DFT results

Pb₄HgS₅ [No. 166]; MACE-MPA-0 (machine-learned potential); unit-cell volume (hexagonal axes) 777.3 Å³; number of formula units Z 3